DFT results

Task: estimate the r²SCAN result for the 119Sn Mössbauer spectrum of LiSn2SeS3 in R-3m.
Answer: ⟨δ⟩ relative to CaSnO3 or SnO2 1.95 mm/s